crystal; symmetry; functional; refractive index at long wavelengths; electronic permittivity; refractive index at 589 nm; birefringence at long wavelengths; birefringence at 589 nm; Abbe number
CrGaNiO4; P4_122; r2SCAN+U shifted to the HSE06 gap; 2.03; 4.12; 2.07; 0.004; 0.005; 33